Calculated properties

r2SCAN meta-GGA run on Ni5Be4B (space group P4/mmm, no. 123) finished: conventional cell volume (10 atoms) = 85.00 Å³
r2SCAN meta-GGA run on NbRh (space group P21/m) finished: conventional cell volume = 63.29 Å³, number of atoms in the cell = 4, volume per atom = 15.82 Å³
r2SCAN meta-GGA run on Mg2PdCu (space group P4/mmm, no. 123) finished: conventional cell volume (4 atoms) = 61.96 Å³
r2SCAN meta-GGA run on FrAlO2 (space group Fd-3m, no. 227) finished: conventional cell volume (32 atoms) = 551.0 Å³, volume per atom = 17.22 Å³